Calculated properties

Within r²SCAN, AgAuZn6 [P-6m2] is found to have a ρλ along the worst axis of 10.1 ×10⁻¹⁶ Ω m². intermetallic NiRh₄Ir₅ [#123] was studied in r²SCAN, where its ρλ along the worst axis equals 5.78 ×10⁻¹⁶ Ω m².